Simulation summary

PBE+D3 predicts that H₃LiO₆Se₂ [Pc] has a computed band gap of 4.30 eV. When H3LiO6Se2 (Pc) is measured, the optical gap is 4.9 eV (single crystal, 293 K, optical absorption edge).